- AsI₃ (#148): r2SCAN+rVV10 C_V,m at 50 K 62.0 J/(mol K), C_V,m at 100 K 85.2 J/(mol K), C_V,m at 200 K 95.6 J/(mol K), C_V,m at 298 K 97.6 J/(mol K), C_V,m at 600 K 99.2 J/(mol K), C_V,m at 1000 K 99.6 J/(mol K); vs expt.: heat capacity 105.77 J/(mol K) (298 K)
- BaGdAgS₃ (#63): r2SCAN+rVV10 C_V,m at 50 K 53.4 J/(mol K), C_V,m at 100 K 98.4 J/(mol K), C_V,m at 200 K 132.0 J/(mol K), C_V,m at 298 K 141.0 J/(mol K), C_V,m at 600 K 147.6 J/(mol K), C_V,m at 1000 K 148.8 J/(mol K)
- ScSnTaO₆ (#102): DFT-r2SCAN C_V,m at 50 K 20.7 J/(mol K), C_V,m at 100 K 62.1 J/(mol K), C_V,m at 200 K 130.5 J/(mol K), C_V,m at 298 K 168.3 J/(mol K), C_V,m at 600 K 207.0 J/(mol K), C_V,m at 1000 K 217.8 J/(mol K)
- Ca₅Ge₃ (#140): DFT-r2SCAN C_V,m at 50 K 65.6 J/(mol K), C_V,m at 100 K 140.0 J/(mol K), C_V,m at 200 K 180.8 J/(mol K), C_V,m at 298 K 191.2 J/(mol K), C_V,m at 600 K 197.6 J/(mol K), C_V,m at 1000 K 198.4 J/(mol K)
- ScAsO₃ (#15): DFT-r2SCAN C_V,m at 50 K 13.5 J/(mol K), C_V,m at 100 K 38.0 J/(mol K), C_V,m at 200 K 75.5 J/(mol K), C_V,m at 298 K 95.5 J/(mol K), C_V,m at 600 K 115.5 J/(mol K), C_V,m at 1000 K 121.5 J/(mol K)
- Au2(SeO3)2(SeO4) (Cmc21): r2SCAN+rVV10 C_V,m at 50 K 68 J/(mol K), C_V,m at 100 K 135 J/(mol K), C_V,m at 200 K 222 J/(mol K), C_V,m at 298 K 276 J/(mol K), C_V,m at 600 K 340 J/(mol K), C_V,m at 1000 K 362 J/(mol K)
- LaYO2Te (I4mm): DFT-r2SCAN C_V,m at 50 K 34.0 J/(mol K), C_V,m at 100 K 63.5 J/(mol K), C_V,m at 200 K 95.5 J/(mol K), C_V,m at 298 K 109.0 J/(mol K), C_V,m at 600 K 120.0 J/(mol K), C_V,m at 1000 K 123.0 J/(mol K)
- BaVF₇ (#11): DFT-r2SCAN C_V,m at 50 K 51.3 J/(mol K), C_V,m at 100 K 92.7 J/(mol K), C_V,m at 200 K 152.1 J/(mol K), C_V,m at 298 K 182.7 J/(mol K), C_V,m at 600 K 212.4 J/(mol K), C_V,m at 1000 K 219.6 J/(mol K)
- half-Heusler TbNiSb (F-43m): DFT-r2SCAN C_V,m at 50 K 25.5 J/(mol K), C_V,m at 100 K 54.0 J/(mol K), C_V,m at 200 K 68.7 J/(mol K), C_V,m at 298 K 72.0 J/(mol K), C_V,m at 600 K 74.1 J/(mol K), C_V,m at 1000 K 74.7 J/(mol K)
- layered LiRhO₂ (#166): DFT-r2SCAN C_V,m at 50 K 6.4 J/(mol K), C_V,m at 100 K 25.2 J/(mol K), C_V,m at 200 K 59.2 J/(mol K), C_V,m at 298 K 76.8 J/(mol K), C_V,m at 600 K 93.2 J/(mol K), C_V,m at 1000 K 97.2 J/(mol K)
- Li2CdGeS4 (Pmn21): DFT-r2SCAN C_V,m at 50 K 43.2 J/(mol K), C_V,m at 100 K 90.4 J/(mol K), C_V,m at 200 K 150.4 J/(mol K), C_V,m at 298 K 174.4 J/(mol K), C_V,m at 600 K 192.8 J/(mol K), C_V,m at 1000 K 196.8 J/(mol K)
- CrOF3 (P41): r2SCAN+U C_V,m at 50 K 17.5 J/(mol K), C_V,m at 100 K 44.0 J/(mol K), C_V,m at 200 K 78.0 J/(mol K), C_V,m at 298 K 95.5 J/(mol K), C_V,m at 600 K 114.5 J/(mol K), C_V,m at 1000 K 120.5 J/(mol K)
- ScMn6Ge6 (P6/mmm): DFT-r2SCAN C_V,m at 50 K 57 J/(mol K), C_V,m at 100 K 173 J/(mol K), C_V,m at 200 K 270 J/(mol K), C_V,m at 298 K 298 J/(mol K), C_V,m at 600 K 317 J/(mol K), C_V,m at 1000 K 322 J/(mol K)
- Rb₃Mn₂Cl₇ (#139): r2SCAN+U+rVV10 C_V,m at 50 K 138 J/(mol K), C_V,m at 100 K 226 J/(mol K), C_V,m at 200 K 276 J/(mol K), C_V,m at 298 K 288 J/(mol K), C_V,m at 600 K 296 J/(mol K), C_V,m at 1000 K 299 J/(mol K)
- Ba₃NbF₁₀ (#63): DFT-r2SCAN C_V,m at 50 K 74 J/(mol K), C_V,m at 100 K 167 J/(mol K), C_V,m at 200 K 269 J/(mol K), C_V,m at 298 K 307 J/(mol K), C_V,m at 600 K 337 J/(mol K), C_V,m at 1000 K 344 J/(mol K)
- LiHoO₂ (#14): DFT-r2SCAN C_V,m at 50 K 11.6 J/(mol K), C_V,m at 100 K 31.6 J/(mol K), C_V,m at 200 K 62.8 J/(mol K), C_V,m at 298 K 78.4 J/(mol K), C_V,m at 600 K 93.6 J/(mol K), C_V,m at 1000 K 97.6 J/(mol K)
- Na₂ZnGe₂Se₆ (#140): r2SCAN+rVV10 C_V,m at 50 K 109 J/(mol K), C_V,m at 100 K 190 J/(mol K), C_V,m at 200 K 245 J/(mol K), C_V,m at 298 K 261 J/(mol K), C_V,m at 600 K 271 J/(mol K), C_V,m at 1000 K 273 J/(mol K)
- CuMn₄AlSe₈ (#216): DFT-r2SCAN C_V,m at 50 K 116 J/(mol K), C_V,m at 100 K 234 J/(mol K), C_V,m at 200 K 311 J/(mol K), C_V,m at 298 K 330 J/(mol K), C_V,m at 600 K 344 J/(mol K), C_V,m at 1000 K 347 J/(mol K)
- Mn₂P₂O₇ (#14): r2SCAN+U C_V,m at 50 K 30 J/(mol K), C_V,m at 100 K 79 J/(mol K), C_V,m at 200 K 145 J/(mol K), C_V,m at 298 K 184 J/(mol K), C_V,m at 600 K 239 J/(mol K), C_V,m at 1000 K 260 J/(mol K)
- C5H6O4 (P-1): r2SCAN+rVV10 C_V,m at 50 K 34 J/(mol K), C_V,m at 100 K 70 J/(mol K), C_V,m at 200 K 112 J/(mol K), C_V,m at 298 K 147 J/(mol K), C_V,m at 600 K 234 J/(mol K), C_V,m at 1000 K 294 J/(mol K)
- Ho₃Mn₃Ga₂Si (#189): DFT-r2SCAN C_V,m at 50 K 74.7 J/(mol K), C_V,m at 100 K 154.8 J/(mol K), C_V,m at 200 K 202.5 J/(mol K), C_V,m at 298 K 214.2 J/(mol K), C_V,m at 600 K 221.4 J/(mol K), C_V,m at 1000 K 223.2 J/(mol K)
- CaAl₂As₂O₇ (#155): DFT-r2SCAN C_V,m at 50 K 36 J/(mol K), C_V,m at 100 K 92 J/(mol K), C_V,m at 200 K 168 J/(mol K), C_V,m at 298 K 215 J/(mol K), C_V,m at 600 K 270 J/(mol K), C_V,m at 1000 K 288 J/(mol K)
- Co₄B₆O₁₃ (#217): r2SCAN+U C_V,m at 50 K 25 J/(mol K), C_V,m at 100 K 97 J/(mol K), C_V,m at 200 K 221 J/(mol K), C_V,m at 298 K 317 J/(mol K), C_V,m at 600 K 474 J/(mol K), C_V,m at 1000 K 531 J/(mol K)
- Ga3AlP4 (P-43m): DFT-r2SCAN C_V,m at 50 K 32.0 J/(mol K), C_V,m at 100 K 80.8 J/(mol K), C_V,m at 200 K 144.8 J/(mol K), C_V,m at 298 K 171.2 J/(mol K), C_V,m at 600 K 192.0 J/(mol K), C_V,m at 1000 K 196.8 J/(mol K)
- CaMg₂S₃ (#164): DFT-r2SCAN C_V,m at 50 K 19.2 J/(mol K), C_V,m at 100 K 72.6 J/(mol K), C_V,m at 200 K 121.8 J/(mol K), C_V,m at 298 K 136.2 J/(mol K), C_V,m at 600 K 145.8 J/(mol K), C_V,m at 1000 K 148.2 J/(mol K)
- LaCu₃Rh₄O₁₂ (#204): DFT-r2SCAN C_V,m at 50 K 48 J/(mol K), C_V,m at 100 K 150 J/(mol K), C_V,m at 200 K 294 J/(mol K), C_V,m at 298 K 376 J/(mol K), C_V,m at 600 K 462 J/(mol K), C_V,m at 1000 K 484 J/(mol K)
- CuMg₂V₂O₈ (#14): DFT-r2SCAN C_V,m at 50 K 23 J/(mol K), C_V,m at 100 K 84 J/(mol K), C_V,m at 200 K 183 J/(mol K), C_V,m at 298 K 235 J/(mol K), C_V,m at 600 K 294 J/(mol K), C_V,m at 1000 K 312 J/(mol K)
- Th(NO₃)₂(OH)₂·2H₂O (#15): r2SCAN+rVV10 C_V,m at 50 K 53 J/(mol K), C_V,m at 100 K 125 J/(mol K), C_V,m at 200 K 207 J/(mol K), C_V,m at 298 K 264 J/(mol K), C_V,m at 600 K 353 J/(mol K), C_V,m at 1000 K 401 J/(mol K)
- zinc-blende BeTe: DFT-r2SCAN C_V,m at 50 K 12.2 J/(mol K), C_V,m at 100 K 22.0 J/(mol K), C_V,m at 200 K 34.8 J/(mol K), C_V,m at 298 K 41.4 J/(mol K), C_V,m at 600 K 47.4 J/(mol K), C_V,m at 1000 K 49.0 J/(mol K)
- GaSiTe₃ (#162): r2SCAN+rVV10 C_V,m at 50 K 57.5 J/(mol K), C_V,m at 100 K 89.5 J/(mol K), C_V,m at 200 K 110.0 J/(mol K), C_V,m at 298 K 117.0 J/(mol K), C_V,m at 600 K 122.5 J/(mol K), C_V,m at 1000 K 124.0 J/(mol K)
- Mn₂Fe₂₁B₆ (#225): DFT-r2SCAN C_V,m at 50 K 87 J/(mol K), C_V,m at 100 K 296 J/(mol K), C_V,m at 200 K 519 J/(mol K), C_V,m at 298 K 609 J/(mol K), C_V,m at 600 K 690 J/(mol K), C_V,m at 1000 K 710 J/(mol K)
- Li₂O₂ (#12): DFT-r2SCAN C_V,m at 50 K 4.0 J/(mol K), C_V,m at 100 K 20.0 J/(mol K), C_V,m at 200 K 53.2 J/(mol K), C_V,m at 298 K 71.6 J/(mol K), C_V,m at 600 K 90.8 J/(mol K), C_V,m at 1000 K 96.4 J/(mol K); vs expt.: Li2O2 (P63/mmc): heat capacity 16.88 cal/(mol K) (298 K)